Y4Mg3Co2 (space group P2/m)
functional: r²SCAN
E_hull: 16 meV per atom
atomization energy per atom: 3.56 eV per atom
density of states at the Fermi energy: 0.71 per eV per atom
unenhanced Sommerfeld coefficient γ: 15.12 mJ/(mol K²)
mass density: 4.15 g/cm³

NbZr2B6 (space group P6/mmm)
functional: r²SCAN
E_hull: 7 meV per atom
atomization energy per atom: 7.06 eV per atom
density of states at the Fermi energy: 0.21 per eV per atom
unenhanced Sommerfeld coefficient γ: 4.59 mJ/(mol K²)
mass density: 6.34 g/cm³

PtCo5Te12 (space group C2/m)
functional: r2SCAN+rVV10
E_hull: 33 meV per atom
atomization energy per atom: 3.60 eV per atom
density of states at the Fermi energy: 0.42 per eV per atom
unenhanced Sommerfeld coefficient γ: 17.8 mJ/(mol K²)
mass density: 7.93 g/cm³
heat of formation with spin-orbit effects included: -0.198 eV per atom

V2IrPd (space group P4/mmm)
functional: r²SCAN
E_hull: 109 meV per atom
atomization energy per atom: 5.52 eV per atom
density of states at the Fermi energy: 0.85 per eV per atom
unenhanced Sommerfeld coefficient γ: 7.96 mJ/(mol K²)
mass density: 12.04 g/cm³
heat of formation with spin-orbit effects included: -0.378 eV per atom

rock salt lutetium monosulfide (LuS)
functional: r²SCAN
50 K vibrational entropy: 10.2 J/(mol K)
100 K vibrational entropy: 26.0 J/(mol K)
200 K vibrational entropy: 50.8 J/(mol K)
298 K vibrational entropy: 68.4 J/(mol K)
600 K vibrational entropy: 101.8 J/(mol K)
1000 K vibrational entropy: 126.8 J/(mol K)

a-Si17.2Na13.4Al11.3O58.1
functional: r2SCAN+rVV10
remark: a learned potential made the glass
S_vib at room temperature: 2.08 k_B per atom
zero-point energy per atom: 88.5 meV per atom

BaNiZnGe2 (space group F222)
functional: PBEsol+DMFT
Sommerfeld coefficient γ: 6.310 mJ/(mol K²)

SnIn4Tl2Se8 (space group P4)
functional: a learned potential, harmonic, at constant volume, on a structure that the potential relaxed and DFT didn't
MLIP harmonic C_V(298 K): 362 J/(mol K)